Simulation summary

formula	space group	case	method	remark	result	measured
Zr3CoIr2ZnAl2	Amm2	-	r2SCAN meta-GGA	-	formation energy -0.75 eV per atom	-
Mn3RuS6	R-3	-	r2SCAN meta-GGA	-	nearest neighbours (Mn–S) 2.39 Å; nearest neighbours (Ru–S) 2.39 Å	-
RbTlCl2	P4/mmm	-	r²SCAN+rVV10	-	volume 28.2 Å³ per atom	-
fcc cobalt	-	-3% strain along [001], no Poisson relaxation	DFT (PBEsol)	-	mean distance to the nearest neighbour 2.417 Å; shortest distance from Co to its first shell of neighbours 2.417 Å; longest distance from Co to its first shell of neighbours 2.454 Å	-
TiVSe3	R-3	-	r2SCAN meta-GGA	-	field gradient Vzz (Ti) -2.45 ×10²¹ V/m²; field gradient's asymmetry (Ti) 0.00; quadrupole coupling size (Ti) 14.6 MHz; highest NQR line (Ti) 3.13 MHz; field gradient Vzz (V) 0.48 ×10²¹ V/m²; field gradient's asymmetry (V) 0.00	-
NaBa4P3O	I4/mcm	-	r²SCAN+rVV10	-	distance to the next valence band 0.04 eV	-
Sr2P4O12·6H2O	P-1	hole carriers	r²SCAN with spin–orbit coupling	The holes are so heavy that they may hop rather than move in bands, which the calculation assumes	Seebeck coefficient at 600 K (doping 1e+18 per cm³) 780 μV/K; Seebeck coefficient at 600 K (doping 1e+19 per cm³) 582 μV/K; Seebeck coefficient at 600 K (doping 1e+20 per cm³) 384 μV/K; Seebeck coefficient at 600 K (doping 1e+21 per cm³) 188 μV/K	-
K2CuO2	Immm	-	HSE06 hybrid DFT	-	formation energy -0.98 eV per atom	-
Nb4Pd	Fmmm	-	r2SCAN meta-GGA	-	volume 17.3 Å³ per atom	-
Ca7SCl12	R-3	-	r²SCAN+rVV10	-	electron effective mass 0.98 electron masses	-
Mg2GaPN4	Pmn2_1	-	r2SCAN meta-GGA	-	mean Bader charge (Mg) 1.70 e; mean Bader charge (Ga) 1.65 e; mean Bader charge (P) 3.53 e; mean Bader charge (N) -2.14 e	-
RuPt4	R-3m	-	r2SCAN meta-GGA	-	density of states within about 0.2 eV of the Fermi level 1.327 states/eV per atom	-
TaRuAs	F-43m	-	r²SCAN with spin–orbit coupling	The undoped crystal's own electrons and holes change the coefficient by 10 μV/K or more up to 10¹⁹ per cm³ at 900 K, and the second set's often at heavier doping and lower temperature too. Those values hang on the gap, and on giving electrons and holes the same relaxation time. r2SCAN usually makes a gap too narrow. HSE06 gives these bands a gap of 1.32 eV	undoped Seebeck coefficient with scattering by density of states (600 K) -629 μV/K; undoped Seebeck coefficient with scattering by density of states (900 K) -428 μV/K	-
Ca2Ni3Rh	R-3m	-	r2SCAN meta-GGA	-	magnetic moment 0.06 μB per atom	-
pyrochlore-type scandium disilicate	-	-	DFT (PBEsol)	-	mean electronic relative permittivity 4.459; long-wavelength refractive index (mean over directions) 2.112; birefringence (extraordinary less ordinary index) 0.000	Sc2Si2O7 (C2/m): refractive index = 1.754 (at 589 nm, least principal value)
C7H5FO3	P2_1/c	-	r²SCAN+rVV10	-	electron mass (at 5° from c) 2.4 m_e; electron mass (along b) 2.9 m_e; electron mass (at 5° from the normal to the bc plane) 5.6 m_e	-
TiIrP	Pnma	-	r2SCAN meta-GGA	-	states at the Fermi level 0.20 per eV per atom	-
LiAgTe	P-6m2	-	HSE06 hybrid DFT	-	formation energy -0.49 eV per atom	-
IrInGe	P4/nmm	-	r2SCAN meta-GGA	-	absorption of a small sphere in water (400 to 700 nm) 22 μm²/μm³; absorption of a small sphere in water (700 to 1350 nm) 4.5 μm²/μm³	-
CrSnF4	C2/c	-	r²SCAN+U	-	effective density of valence states at 300 K 1.4e+20 per cm³; distance to the next valence band of its spin 0.13 eV; distance to the valence top of the other spin 1.88 eV	-
ScHfZn6	Amm2	-	r2SCAN meta-GGA	-	states at the Fermi level per eV per atom of its element (Sc 3d) 0.87; states at the Fermi level per eV per atom of its element (Hf 5d) 1.00; states at the Fermi level per eV per atom of its element (Zn 3d) 0.012	-
Pt6NiZn2	Fmmm	-	PET-OMat-S (machine-learned potential)	without LO-TO splitting	highest zone-center phonon 223 cm⁻¹	-
Ba2CaTeO6	Fm-3m	K on Ba's site	r²SCAN with HSE06 band edges	further charges may be stable	zero phonon line (electron capture at charge 0) 4.40 eV; relaxation energy (electron capture at charge 0) 1.30 eV; mean phonon energy (electron capture at charge 0) 54 meV; lower bound on the Huang Rhys factor (electron capture at charge 0) 24.0; classical barrier to nonradiative capture (electron capture at charge 0) 1.84 eV; emission peak if radiative (electron capture at charge 0) 3.10 eV	-
Nb14MoRh	P4/mmm	-	r2SCAN meta-GGA	-	states at the Fermi level per eV per atom of its element (Nb 4d) 0.86; states at the Fermi level per eV per atom of its element (Mo 4d) 0.73; states at the Fermi level per eV per atom of its element (Rh 4d) 0.38	-